Simulation summary

At the DFT-r2SCAN level, the (113) face of tetragonal La2MgIn8 intermetallic [P4/mmm] (2 In termination above LaIn) shows a directionally averaged tensile surface stress of 1.1 N/m.